Simulation summary

When NaErCl4 (space group P2/c) is calculated with r2SCAN+rVV10, the m*_DOS (electrons) is 2.7 m0, the effective density of states at the conduction band edge at 300 K is 1.1e+20 per cm³, the energy separation between the two lowest conduction bands is 0.00 eV, the hole mass is 5.1 m0, the hole DOS effective mass is 8.1 m0 and the 300 K effective density of valence-band states NV is 5.8e+20 per cm³. When Sr2V(BO3)2 (space group R-3m) is calculated with r2SCAN+U, the m*_DOS (electrons) is 0.57 m0, the effective density of states at the conduction band edge at 300 K is 1.1e+19 per cm³, the energy offset of the next same-spin conduction band is 0.65 eV, the hole mass is 5.2 m0, the hole DOS effective mass is 6.4 m0 and the 300 K effective density of valence-band states NV is 4.1e+20 per cm³. When NaWBr6 (space group C2/c) is calculated with r2SCAN+U+rVV10, the m*_DOS (electrons) is 2.2 m0, the effective density of states at the conduction band edge at 300 K is 8e+19 per cm³, the energy offset of the next same-spin conduction band is 0.18 eV, the hole mass is 3.5 m0, the hole DOS effective mass is 4.5 m0 and the 300 K effective density of valence-band states NV is 2.4e+20 per cm³. We ran r2SCAN+rVV10 on Cs2KTbCl6 (space group Fm-3m) and found that its m*_DOS (electrons) is 3.6 m0, its effective density of states at the conduction band edge at 300 K is 1.7e+20 per cm³, its energy separation between the two lowest conduction bands is 0.00 eV, its hole mass is 3.1 m0, its hole DOS effective mass is 11 m0 and its 300 K effective density of valence-band states NV is 8.7e+20 per cm³. We ran r2SCAN+rVV10 on Na2InNpCl6 (space group R3) and found that its m*_DOS (electrons) is 18 m0, its effective density of states at the conduction band edge at 300 K is 1.9e+21 per cm³, its energy offset of the next same-spin conduction band is 0.11 eV, its separation between Ec↑ and Ec↓ is 0.70 eV, its hole DOS effective mass is 20 m0 and its 300 K effective density of valence-band states NV is 2.3e+21 per cm³. When KLiAgF6 (space group C2) is calculated with r2SCAN meta-GGA, the m*_DOS (electrons) is 13 m0, the effective density of states at the conduction band edge at 300 K is 1.2e+21 per cm³, the separation between Ec↑ and Ec↓ is 0.29 eV, the hole mass is 21 m0, the hole DOS effective mass is 11 m0 and the 300 K effective density of valence-band states NV is 9.6e+20 per cm³. We ran r2SCAN meta-GGA on CuPtGaO4 (space group Imma) and found that its m*_DOS (electrons) is 0.66 m0, its effective density of states at the conduction band edge at 300 K is 1.4e+19 per cm³, its energy separation between the two lowest conduction bands is 0.73 eV, its hole mass is 5.1 m0, its hole DOS effective mass is 10 m0 and its 300 K effective density of valence-band states NV is 8.5e+20 per cm³. We ran r2SCAN+rVV10 on C4H4ClN3 (space group Cmce) and found that its m*_DOS (electrons) is 1.9 m0, its effective density of states at the conduction band edge at 300 K is 6.8e+19 per cm³, its energy separation between the two lowest conduction bands is 0.00 eV, its hole mass is 2.9 m0, its hole DOS effective mass is 5.6 m0 and its 300 K effective density of valence-band states NV is 3.3e+20 per cm³. When Ba2InNbO6 (space group P4/mmm) is calculated with r2SCAN meta-GGA, the m*_DOS (electrons) is 1.4 m0, the effective density of states at the conduction band edge at 300 K is 4.2e+19 per cm³, the energy separation between the two lowest conduction bands is 1.78 eV, the hole mass is 0.66 m0, the hole DOS effective mass is 1.7 m0 and the 300 K effective density of valence-band states NV is 5.6e+19 per cm³. When Tl2AsCl5 (space group I4mm) is calculated with r2SCAN+rVV10, the m*_DOS (electrons) is 1.8 m0, the effective density of states at the conduction band edge at 300 K is 6.1e+19 per cm³, the energy separation between the two lowest conduction bands is 0.88 eV, the hole mass is 2.5 m0, the hole DOS effective mass is 2.6 m0 and the 300 K effective density of valence-band states NV is 1.1e+20 per cm³. We ran r2SCAN+U on CeVSbO6 (space group P-31c) and found that its m*_DOS (electrons) is 25 m0, its effective density of states at the conduction band edge at 300 K is 3.1e+21 per cm³, its energy offset of the next same-spin conduction band is 0.00 eV, its separation between Ec↑ and Ec↓ is 0.28 eV, its hole mass is 4.0 m0 and its hole DOS effective mass is 3.5 m0. We ran r2SCAN+rVV10 on C14H18N3OP (space group Cmc2_1) and found that its m*_DOS (electrons) is 1.4 m0, its effective density of states at the conduction band edge at 300 K is 4e+19 per cm³, its energy separation between the two lowest conduction bands is 0.18 eV, its hole mass is 11 m0, its hole DOS effective mass is 13 m0 and its 300 K effective density of valence-band states NV is 1.1e+21 per cm³. When C15H11FO (space group P-1) is calculated with r2SCAN+rVV10, the m*_DOS (electrons) is 9.2 m0, the effective density of states at the conduction band edge at 300 K is 7e+20 per cm³, the energy separation between the two lowest conduction bands is 0.33 eV, the hole mass is 7.3 m0, the hole DOS effective mass is 7.7 m0 and the 300 K effective density of valence-band states NV is 5.4e+20 per cm³. We ran r2SCAN+rVV10 on C6H6N2O2 (space group P2_1/c) and found that its m*_DOS (electrons) is 2.5 m0, its effective density of states at the conduction band edge at 300 K is 9.8e+19 per cm³, its energy separation between the two lowest conduction bands is 0.06 eV, its hole mass is 4.7 m0, its hole DOS effective mass is 13 m0 and its 300 K effective density of valence-band states NV is 1.2e+21 per cm³. When NaLi2AsF6 (space group R3) is calculated with r2SCAN meta-GGA, the m*_DOS (electrons) is 3.9 m0, the effective density of states at the conduction band edge at 300 K is 1.9e+20 per cm³, the energy separation between the two lowest conduction bands is 0.55 eV, the hole mass is 9.1 m0, the hole DOS effective mass is 17 m0 and the 300 K effective density of valence-band states NV is 1.7e+21 per cm³. We ran r2SCAN meta-GGA on CaMgCdF6 (space group P4_2nm) and found that its m*_DOS (electrons) is 0.60 m0, its effective density of states at the conduction band edge at 300 K is 1.2e+19 per cm³, its energy separation between the two lowest conduction bands is 1.19 eV, its hole mass is 3.0 m0, its hole DOS effective mass is 12 m0 and its 300 K effective density of valence-band states NV is 1.1e+21 per cm³. When BaCu2ZrSe4 (space group I222) is calculated with r2SCAN+rVV10, the m*_DOS (electrons) is 0.97 m0, the effective density of states at the conduction band edge at 300 K is 2.4e+19 per cm³, the energy separation between the two lowest conduction bands is 0.25 eV, the hole mass is 0.58 m0, the hole DOS effective mass is 0.66 m0 and the 300 K effective density of valence-band states NV is 1.3e+19 per cm³. When Fr2PbI2Cl2 (space group I4/mmm) is calculated with r2SCAN+rVV10, the m*_DOS (electrons) is 0.80 m0, the effective density of states at the conduction band edge at 300 K is 1.8e+19 per cm³, the energy separation between the two lowest conduction bands is 0.00 eV, the hole mass is 0.64 m0, the hole DOS effective mass is 1.4 m0 and the 300 K effective density of valence-band states NV is 4.1e+19 per cm³. We ran r2SCAN+rVV10 on ZnGa2Po4 (space group P-42m) and found that its m*_DOS (electrons) is 0.044 m0, its effective density of states at the conduction band edge at 300 K is 2.3e+17 per cm³, its energy separation between the two lowest conduction bands is 0.41 eV, its hole mass is 0.51 m0, its hole DOS effective mass is 1.9 m0 and its 300 K effective density of valence-band states NV is 6.7e+19 per cm³. When C16H9ClF3N3O2 (space group Pc) is calculated with r2SCAN+rVV10, the m*_DOS (electrons) is 7.9 m0, the effective density of states at the conduction band edge at 300 K is 5.6e+20 per cm³, the energy separation between the two lowest conduction bands is 0.00 eV, the hole mass is 5.9 m0, the hole DOS effective mass is 6.6 m0 and the 300 K effective density of valence-band states NV is 4.2e+20 per cm³. When Rb2PuI4Cl2 (space group P-1) is calculated with r2SCAN+rVV10, the m*_DOS (electrons) is 12 m0, the effective density of states at the conduction band edge at 300 K is 1.1e+21 per cm³, the energy offset of the next same-spin conduction band is 0.16 eV, the hole mass is 2.4 m0, the hole DOS effective mass is 2.8 m0 and the 300 K effective density of valence-band states NV is 1.1e+20 per cm³. When BaCl4 (space group P-1) is calculated with r2SCAN+rVV10, the m*_DOS (electrons) is 10 m0, the effective density of states at the conduction band edge at 300 K is 8e+20 per cm³, the energy separation between the two lowest conduction bands is 0.00 eV, the hole mass is 2.6 m0, the hole DOS effective mass is 3.2 m0 and the 300 K effective density of valence-band states NV is 1.5e+20 per cm³. We ran r2SCAN+rVV10 on KErTe4 (space group P4/nbm) and found that its m*_DOS (electrons) is 2.9 m0, its effective density of states at the conduction band edge at 300 K is 1.3e+20 per cm³, its energy separation between the two lowest conduction bands is 0.00 eV, its hole mass is 0.38 m0, its hole DOS effective mass is 0.81 m0 and its 300 K effective density of valence-band states NV is 1.8e+19 per cm³. We ran r2SCAN+rVV10 on CsZnCrTe3 (space group P21/m) and found that its m*_DOS (electrons) is 0.39 m0, its effective density of states at the conduction band edge at 300 K is 6.1e+18 per cm³, its energy offset of the next same-spin conduction band is 0.34 eV, its separation between Ec↑ and Ec↓ is 0.99 eV, its hole mass is 0.71 m0 and its hole DOS effective mass is 0.68 m0. We ran r2SCAN+U on CoAl2O4 (space group P3m1) and found that its m*_DOS (electrons) is 12 m0, its effective density of states at the conduction band edge at 300 K is 9.9e+20 per cm³, its energy offset of the next same-spin conduction band is 0.13 eV, its separation between Ec↑ and Ec↓ is 0.07 eV, its hole mass is 9.4 m0 and its hole DOS effective mass is 6.7 m0. When Sr5CaS6 (space group C2/m) is calculated with r2SCAN+rVV10, the m*_DOS (electrons) is 1.0 m0, the effective density of states at the conduction band edge at 300 K is 2.6e+19 per cm³, the energy separation between the two lowest conduction bands is 0.62 eV, the hole mass is 0.93 m0, the hole DOS effective mass is 2.0 m0 and the 300 K effective density of valence-band states NV is 7e+19 per cm³. We ran r2SCAN+U+rVV10 on CuNiI4 (space group C2) and found that its m*_DOS (electrons) is 5.4 m0, its effective density of states at the conduction band edge at 300 K is 3.1e+20 per cm³, its energy offset of the next same-spin conduction band is 0.92 eV, its hole mass is 1.9 m0, its hole DOS effective mass is 2.4 m0 and its 300 K effective density of valence-band states NV is 9.2e+19 per cm³. We ran r2SCAN meta-GGA on Ca2GeS3 (space group Immm) and found that its m*_DOS (electrons) is 1.2 m0, its effective density of states at the conduction band edge at 300 K is 3.1e+19 per cm³, its energy separation between the two lowest conduction bands is 1.63 eV, its hole mass is 0.46 m0, its hole DOS effective mass is 3.0 m0 and its 300 K effective density of valence-band states NV is 1.3e+20 per cm³. We ran r2SCAN+U+rVV10 on RbCoInCl6 (space group C2) and found that its m*_DOS (electrons) is 4.9 m0, its effective density of states at the conduction band edge at 300 K is 2.7e+20 per cm³, its energy offset of the next same-spin conduction band is 0.70 eV, its separation between Ec↑ and Ec↓ is 0.69 eV, its hole mass is 8.2 m0 and its hole DOS effective mass is 6.9 m0. When Ta2CoIrSn2 (space group Pm) is calculated with r2SCAN meta-GGA, the m*_DOS (electrons) is 2.4 m0, the effective density of states at the conduction band edge at 300 K is 9.6e+19 per cm³, the energy separation between the two lowest conduction bands is 0.10 eV, the hole mass is 1.3 m0, the hole DOS effective mass is 2.1 m0 and the 300 K effective density of valence-band states NV is 7.7e+19 per cm³. When Nb12WO33 (space group C2) is calculated with r2SCAN meta-GGA, the m*_DOS (electrons) is 1.1 m0, the effective density of states at the conduction band edge at 300 K is 2.9e+19 per cm³, the energy separation between the two lowest conduction bands is 0.13 eV, the hole mass is 7.8 m0, the hole DOS effective mass is 7.2 m0 and the 300 K effective density of valence-band states NV is 4.9e+20 per cm³. When CsPmMgTe3 (space group P2_1/m) is calculated with r2SCAN+rVV10, the m*_DOS (electrons) is 0.86 m0, the effective density of states at the conduction band edge at 300 K is 2e+19 per cm³, the energy separation between the two lowest conduction bands is 0.40 eV, the hole mass is 0.91 m0, the hole DOS effective mass is 1.8 m0 and the 300 K effective density of valence-band states NV is 6.1e+19 per cm³.